DFT results

Pd₆AgAu₂ in C2/m | r²SCAN | ΔE_hull: 7 meV atom⁻¹ | cohesive energy: 3.88 eV per atom | DOS at the Fermi level: 0.98 per eV per atom | bare electronic specific heat coefficient γ: 20.79 mJ/(mol K²) | crystal density: 13.39 g/cc | ΔEf with SOC: -0.070 eV per atom
Ag3Cr2O8 in Cmce | r²SCAN | ΔE_hull: 23 meV atom⁻¹ | cohesive energy: 4.14 eV per atom | DOS at the Fermi level: 0.29 per eV per atom | bare electronic specific heat coefficient γ: 8.8 mJ/(mol K²) | crystal density: 5.28 g/cc
CaRhAs in P6̄m2 | PBEsol+DMFT | Sommerfeld coefficient γ: 6.075 mJ/(mol K²)
Cs3(B12H12)Cl in R-3m | r²SCAN | vib. entropy (50 K): 76 J/(mol K) | vib. entropy (100 K): 160 J/(mol K) | vib. entropy (200 K): 269 J/(mol K) | vib. entropy (298 K): 367 J/(mol K) | vib. entropy (600 K): 644 J/(mol K) | vib. entropy (1000 K): 918 J/(mol K)
TaNbV₁₀ in C2/m | PBEsol+DMFT | Sommerfeld coefficient γ: 64.38 mJ/(mol K²)
Ba2AlGe3 in Fmmm | r²SCAN | ΔE_hull: 73 meV atom⁻¹ | cohesive energy: 3.76 eV per atom | DOS at the Fermi level: 0.48 per eV per atom | bare electronic specific heat coefficient γ: 6.84 mJ/(mol K²) | crystal density: 5.11 g/cc
niobium monoselenide (NbSe) in P6̄m2 | PBEsol+DMFT | Sommerfeld coefficient γ: 4.268 mJ/(mol K²)
U₂SbO₂ in I4/mmm | r²SCAN | ΔE_hull: 0.0 meV atom⁻¹ | cohesive energy: 6.36 eV per atom | DOS at the Fermi level: 0.73 per eV per atom | bare electronic specific heat coefficient γ: 8.60 mJ/(mol K²) | crystal density: 10.71 g/cc | ΔEf with SOC: -2.521 eV per atom
LaNiGa₃ in I4mm | r²SCAN | ΔE_hull: 0.0 meV atom⁻¹ | cohesive energy: 4.09 eV per atom | DOS at the Fermi level: 0.46 per eV per atom | bare electronic specific heat coefficient γ: 5.45 mJ/(mol K²) | crystal density: 7.21 g/cc
Ba2RuRhSi2 in P-4m2 | r2SCAN+rVV10 | ΔE_hull: 0.0 meV atom⁻¹ | cohesive energy: 5.17 eV per atom | DOS at the Fermi level: 0.45 per eV per atom | bare electronic specific heat coefficient γ: 6.42 mJ/(mol K²) | crystal density: 5.32 g/cc
VWFe₂ in P4/mmm | r²SCAN | ΔE_hull: 198 meV atom⁻¹ | cohesive energy: 5.40 eV per atom | DOS at the Fermi level: 0.79 per eV per atom | bare electronic specific heat coefficient γ: 7.48 mJ/(mol K²) | crystal density: 10.95 g/cc | ΔEf with SOC: 0.096 eV per atom
cobalt dioxide (CoO2) in Pbcn | r2SCAN+U | ΔE_hull: 140 meV atom⁻¹ | DOS at the Fermi level: 0.11 per eV per atom | bare electronic specific heat coefficient γ: 0.81 mJ/(mol K²) | crystal density: 5.98 g/cc